DFT results

r2SCAN+rVV10 run on hexagonal IrGa2Al6 (P-62m) finished: cell volume V = 146.9 Å³, number of atoms in the cell = 9
r²SCAN run on Na4Cd3PuO8 (R-3m) finished: cell volume V (hexagonal axes, 48 atoms) = 631.7 Å³
PET-OMat-S (machine-learned potential) run on rhombohedral KRhSe2 (R-3m) finished: unit-cell volume (hexagonal axes, 12 atoms) = 280.7 Å³, volume per atom = 23.39 Å³
MACE-MPA-0+D3(BJ) (machine-learned potential) run on tetragonal NaLaHfZrO6 (I-4) finished: cell volume = 269.3 Å³, number of atoms in the cell = 20, volume per atom = 13.47 Å³
SevenNet-l3i5 (machine-learned potential) run on La4CoBi2 (Cmmm) (remark: doubtful: it relaxed to a cell whose proportions differ from the given one's by over 8%) finished: unit cell volume = 441.6 Å³, number of atoms in the cell = 14, volume per atom = 31.54 Å³
r²SCAN run on tetragonal Nb4MoC4 (I4/m) finished: cell volume V (18 atoms) = 216.9 Å³, volume per atom = 12.05 Å³
MACE-MPA-0 (machine-learned potential) run on rhombohedral CaCo2ZrO6 (R32) finished: conventional cell volume (hexagonal axes, Z = 3) = 314.8 Å³
MACE-MPA-0+D3(BJ) (machine-learned potential) run on GeCu2O4 (C2/c) finished: unit cell volume (Z = 4) = 310.6 Å³, volume per atom = 11.09 Å³
PBEsol run on rhombohedral Ge2Si3C2 (R3m) finished: cell volume (hexagonal axes) = 617.8 Å³, number of formula units Z = 6
MACE-MPA-0 (machine-learned potential) run on tetragonal LuCoIn5 (P4/mmm) finished: volume of the unit cell (Z = 1) = 156.2 Å³
LAK run on rhombohedral LiNO3 (lithium nitrate) (R-3c) finished: cell volume V (hexagonal axes) = 279.6 Å³, number of atoms in the cell = 30
PET-OMAD-S (machine-learned potential) run on YTe (P-6m2) finished: volume of the conventional unit cell = 56.57 Å³, number of atoms in the cell = 2